Simulation summary

When the point defect Na(Be) in Be2 Ga1 N4 P1 (space group Pmn21) is calculated with r²SCAN, against HSE06's band edges, the acceptor ionisation energy (EA − EV) is 1.29 eV and the ionisation energy of the defect's deepest level with respect to the closer band edge is 1.29 eV.

We ran r²SCAN, against HSE06's band edges on As on Se's site in wurtzite ZnSe (space group P63mc) and found that its acceptor ionisation energy (EA − EV) is 0.71 eV and its ionisation energy of the defect's deepest level with respect to the closer band edge is 0.71 eV.